First-principles data

Compound	Symmetry	experiment	Functional	Result
LiSi	I41/a, tetragonal	density = 1.852 g/cm³	DFT-r2SCAN	energy above the convex hull 0.0 meV/atom; E_coh per atom 3.33 eV per atom; D(EF) 0.008 per eV per atom; γ_band 0.036 mJ/(mol K²); volumetric mass density 1.87 g cm⁻³
NbMoPt14	P4/mmm	-	DFT-r2SCAN	energy above the convex hull 38 meV/atom; E_coh per atom 6.02 eV per atom; D(EF) 0.82 per eV per atom; γ_band 31.0 mJ/(mol K²); volumetric mass density 19.72 g cm⁻³; formation energy with SOC -0.275 eV per atom
YZr2Rh3	P4/mmm, tetragonal	-	DFT-r2SCAN	energy above the convex hull 29 meV/atom; E_coh per atom 6.15 eV per atom; D(EF) 0.77 per eV per atom; γ_band 10.92 mJ/(mol K²); volumetric mass density 8.64 g cm⁻³
Sc3Mg3Pd2Pt	P-62m, hexagonal	-	DFT-r2SCAN	energy above the convex hull 23 meV/atom; E_coh per atom 4.17 eV per atom; D(EF) 0.70 per eV per atom; γ_band 14.76 mJ/(mol K²); volumetric mass density 5.94 g cm⁻³; formation energy with SOC -0.712 eV per atom
ScZr2Ru3	P4/mmm, tetragonal	-	DFT-r2SCAN	energy above the convex hull 8 meV/atom; E_coh per atom 6.44 eV per atom; D(EF) 0.30 per eV per atom; γ_band 4.26 mJ/(mol K²); volumetric mass density 8.63 g cm⁻³
Y3Rh9Si2Bi3	P-62m, hexagonal	-	DFT-r2SCAN	energy above the convex hull 14 meV/atom; E_coh per atom 5.29 eV per atom; D(EF) 0.41 per eV per atom; γ_band 16.5 mJ/(mol K²); volumetric mass density 10.35 g cm⁻³; formation energy with SOC -0.703 eV per atom
Ni2CoTe4	Imma, orthorhombic	-	DFT-r2SCAN	energy above the convex hull 0.0 meV/atom; E_coh per atom 3.51 eV per atom; D(EF) 0.40 per eV per atom; γ_band 6.58 mJ/(mol K²); volumetric mass density 7.65 g cm⁻³; formation energy with SOC -0.203 eV per atom
Hf2ZrSn	P4/mmm, tetragonal	-	DFT-r2SCAN	energy above the convex hull 71 meV/atom; E_coh per atom 5.72 eV per atom; D(EF) 0.81 per eV per atom; γ_band 7.60 mJ/(mol K²); volumetric mass density 10.8 g cm⁻³; formation energy with SOC -0.306 eV per atom
HgPu2O2	I4/mmm, tetragonal	-	DFT-r2SCAN	energy above the convex hull 5 meV/atom; E_coh per atom 4.94 eV per atom; D(EF) 0.72 per eV per atom; γ_band 8.50 mJ/(mol K²); volumetric mass density 12.01 g cm⁻³; formation energy with SOC -2.418 eV per atom
La2CuAg3Al4	P-4m2, tetragonal	-	DFT-r2SCAN	energy above the convex hull 52 meV/atom; E_coh per atom 3.84 eV per atom; D(EF) 0.61 per eV per atom; γ_band 14.4 mJ/(mol K²); volumetric mass density 6.18 g cm⁻³
Rh5GaAl2	Pbam, orthorhombic	-	DFT-r2SCAN	energy above the convex hull 25 meV/atom; E_coh per atom 5.39 eV per atom; D(EF) 0.56 per eV per atom; γ_band 10.56 mJ/(mol K²); volumetric mass density 9.77 g cm⁻³
LaNiZnN	P4/nmm, tetragonal	-	DFT-r2SCAN	energy above the convex hull 62 meV/atom; E_coh per atom 4.54 eV per atom; D(EF) 0.20 per eV per atom; γ_band 1.92 mJ/(mol K²); volumetric mass density 7.13 g cm⁻³
Sr3Sn2	P4/mbm, tetragonal	-	DFT-r2SCAN	energy above the convex hull 73 meV/atom; E_coh per atom 3.08 eV per atom; D(EF) 0.59 per eV per atom; γ_band 6.95 mJ/(mol K²); volumetric mass density 4.45 g cm⁻³; formation energy with SOC -0.700 eV per atom
La6Ge2AsTe3	C2/m, monoclinic	-	r2SCAN+rVV10	energy above the convex hull 0.0 meV/atom; E_coh per atom 5.32 eV per atom; D(EF) 0.23 per eV per atom; γ_band 6.6 mJ/(mol K²); volumetric mass density 6.18 g cm⁻³; formation energy with SOC -1.645 eV per atom
Ni5Cu2SiB2	P4/mbm	-	DFT-r2SCAN	energy above the convex hull 82 meV/atom; E_coh per atom 5.04 eV per atom; D(EF) 0.41 per eV per atom; γ_band 9.7 mJ/(mol K²); volumetric mass density 7.93 g cm⁻³
ZrAu2Zn3	P6/mmm, hexagonal	-	DFT-r2SCAN	energy above the convex hull 35 meV/atom; E_coh per atom 3.16 eV per atom; D(EF) 0.33 per eV per atom; γ_band 4.62 mJ/(mol K²); volumetric mass density 11.2 g cm⁻³; formation energy with SOC -0.359 eV per atom
BaRu4Sn6	I-42m, tetragonal	-	DFT-r2SCAN	energy above the convex hull 38 meV/atom; E_coh per atom 4.50 eV per atom; D(EF) 0.53 per eV per atom; γ_band 13.8 mJ/(mol K²); volumetric mass density 8.61 g cm⁻³; formation energy with SOC -0.245 eV per atom
La2AgAu4Ge3	P-4m2, tetragonal	-	DFT-r2SCAN	energy above the convex hull 35 meV/atom; E_coh per atom 4.21 eV per atom; D(EF) 0.48 per eV per atom; γ_band 11.4 mJ/(mol K²); volumetric mass density 10.83 g cm⁻³; formation energy with SOC -0.620 eV per atom
K4Ce3AgS8	R-3m, rhombohedral	-	r2SCAN+rVV10	energy above the convex hull 43 meV/atom; E_coh per atom 4.53 eV per atom; D(EF) 0.91 per eV per atom; γ_band 34.4 mJ/(mol K²); volumetric mass density 3.71 g cm⁻³
SrRh3P2	C2/m, monoclinic	-	DFT-r2SCAN	energy above the convex hull 68 meV/atom; E_coh per atom 5.08 eV per atom; D(EF) 0.39 per eV per atom; γ_band 5.58 mJ/(mol K²); volumetric mass density 7.86 g cm⁻³
KAg2CuCl6	P1	-	r2SCAN+U+rVV10	energy above the convex hull 53 meV/atom; D(EF) 0.30 per eV per atom; γ_band 7.0 mJ/(mol K²); volumetric mass density 3.65 g cm⁻³
La3YAl2	Pmc21, orthorhombic	-	DFT-r2SCAN	energy above the convex hull 29 meV/atom; E_coh per atom 4.15 eV per atom; D(EF) 0.96 per eV per atom; γ_band 13.56 mJ/(mol K²); volumetric mass density 5.18 g cm⁻³
La2ZnGa2	C2/m	-	DFT-r2SCAN	energy above the convex hull 14 meV/atom; E_coh per atom 3.64 eV per atom; D(EF) 0.55 per eV per atom; γ_band 6.50 mJ/(mol K²); volumetric mass density 6.51 g cm⁻³
Ra4GdMn3O12	R-3m, rhombohedral	-	r2SCAN+U	energy above the convex hull 6 meV/atom; D(EF) 0.51 per eV per atom; γ_band 24.0 mJ/(mol K²); volumetric mass density 8.07 g cm⁻³; formation energy with SOC -2.628 eV per atom